Calculated properties

Br5 Nd1 Sm1 (P2_1/m) by HSE06 hybrid DFT (remark: 4f levels left out) → calculated band gap 0.9 eV
Ga2 Mn1 S4 (P-42m), at T = 600 K by r2SCAN meta-GGA → 100 × F_cubic/F_harmonic at classical thermal displacements 26, four-phonon share of heat-carrying phonon scattering in per cent 17, percentage of lattice thermal conductivity from wave-like tunnelling 2
K3 Nd3 Pa1 S8 (R-3m) by HSE06 hybrid DFT (remark: 4f levels left out) → calculated minimum vertical gap between the valence and conduction bands 1.66 eV
FrCeCl5 (Immm) by r2SCAN+U → energy above the hull (EAH) 41 meV per atom, mass per unit volume 3.65 g cm⁻³
film of Cmce Ga(111) on Cmcm NaAlF4(010) by r2SCAN+rVV10 (remark: this method failed a lab check: work of separation) → work of separation (WoS) 0.254 J m⁻²
Co2 Pb1 Sn3 (Fmm2), at a pressure of 8 GPa by PET-OMat-S (machine-learned potential) (remark: without LO-TO splitting) → ω_max(Γ) 238 cm⁻¹
Cs1 Cu1 O2 (Cmcm) by r2SCAN+U → r2SCAN+U BTE 4ph share of heat-carrying phonon scattering at T = 300 K 17.7 %
La3ZnAlS7 (P63), Al vacancy by HSE06 hybrid DFT (remark: further charges may be stable) → E(+3/+1) - E_VBM 0.96 eV, E_CBM - E(+3/+1) 2.35 eV, E(+1/-1) - E_VBM 1.39 eV, E_CBM - E(+1/-1) 1.92 eV, E(-1/-3) - E_VBM 1.79 eV, E_CBM - E(-1/-3) 1.52 eV
Ag3 Bi1 F7 (Cm) by r2SCAN meta-GGA → number of electrons in occupied 4d states per Ag atom 9.7, centroid of the occupied Ag 4d PDOS (E_VBM = 0) -1.47 eV, number of electrons in occupied 6s states per Bi atom 1.8, centroid of the occupied Bi 6s PDOS (E_VBM = 0) -8.09 eV, number of electrons in occupied 6p states per Bi atom 1.0, centroid of the occupied Bi 6p PDOS (E_VBM = 0) -4.80 eV
Cd1 Ge1 In2 N4(001) slab (I-42m) by r2SCAN+rVV10 (remark: may be polar) → surface energy γ 2.0 J m⁻²
Li2PbNiO4 (Imma) by HSE06 hybrid DFT → maximum magnitude of the atomic-sphere moment μ(Ni) 1.71 μ_B
Hf3 In4 Ti2 (C2/m) by r2SCAN meta-GGA → plasma frequency 1.85 eV, root-mean-square Fermi velocity 2.34 ×10⁵ m/s, ρλ 36.8 ×10⁻¹⁶ Ω m², smallest principal plasma frequency 1.68 eV, maximum plasma energy ħω_p 2.07 eV, ρ × λ (best axis) 31.3 ×10⁻¹⁶ Ω m²
Br2 I2 La1 O4 Y3 (I4mm) by rVV10 → me* 1.80 mₑ
As1 Ir1 P1 (P2_1/c) by r2SCAN meta-GGA → average total dielectric constant (electronic + ionic) 22.0, average polar phonon energy 37 meV, ⟨ħω_ph⟩ 32 meV
Cl8 Hg2 K2 Pd1 (C2/m), +1.5% (100) biaxial strain by DFT (PBEsol) → calculated band gap 1.8 eV
Fm-3m LiF(100) on a R-3m Ba3V2O8(01-15) substrate by r2SCAN+rVV10 with HSE06 band edges → VBO (LiF − Ba3V2O8) -2.35 eV, CBO (LiF − Ba3V2O8) 4.16 eV
Be2 Mg1 P2 (P-3m1) by r2SCAN meta-GGA → average volume per atom 14 Å3/atom
Sm2UN4 (Pbam) by r2SCAN meta-GGA (remark: 4f levels left out) → energy above the hull (EAH) 0.0 meV per atom, mass per unit volume 9.44 g cm⁻³
orthorhombic URe2 by r2SCAN meta-GGA (remark: metallic, and in good metals electrons carry most of the heat) → ratio of bulk to shear moduli (K/G) 6.50, longitudinal sound velocity 3.54 km/s, transverse acoustic velocity 1.27 km/s, vm 1.44 km/s, Debye temp. 163 K, minimum phonon thermal conductivity 0.49 W m-1 K-1
Ge2 Lu2 O7 (P4_12_12) by r2SCAN meta-GGA → shear modulus μ 68.9 GPa, elastic modulus 180 GPa, Poisson's ratio ν 0.31, mass per unit volume 7.29 g cm⁻³, hydrostatic bulk modulus 157 GPa, A^U 0.47
F1 H4 In1 (C2/c) by HSE06 hybrid DFT → calculated Eg^SOC 0.00 eV
Sb3 Sc1 Te6 (R-3m), native Sc interstitial, at the defect's most favorable μ limit by r2SCAN+rVV10 with HSE06 band edges (remark: further charges may be stable) → defect formation energy with EF halfway between the VBM and CBM 1.63 eV
As1 Cr1 Ru1 (P-62m) by r2SCAN meta-GGA → bulk modulus B 176 GPa
F13 Hf2 Na5 (C2/m), Pr substituting for Na, under growth conditions most conducive to the defect, on the 2a site at (0, 0, 0) by r2SCAN with HSE06 band edges → formation energy (charge +2, Fermi level at VBM) -11.68 eV, formation energy (charge +1, Fermi level at VBM) -4.61 eV, formation energy (charge 0, Fermi level at VBM) 3.05 eV, formation energy (charge -1, Fermi level at VBM) 11.46 eV, formation energy (charge -2, Fermi level at VBM) 20.36 eV, formation energy (charge -3, Fermi level at VBM) 29.76 eV